Computed values

1. Hf2CoSn in P21/m, (100) surface, 10.9 Å film: r2SCAN+rVV10 (remark: doubtful: it includes the strain energy of another functional's geometry) surface energy 1.63 J/m²
2. Sr4MoO6 in C2/c: r2SCAN+U shifted to the HSE06 gap refractive index at long wavelengths 2.05, electronic permittivity 4.19, refractive index at 589 nm 2.05, birefringence at long wavelengths 0.080, birefringence at 589 nm 0.201, onset of direct absorption at 1 per μm 1.83 eV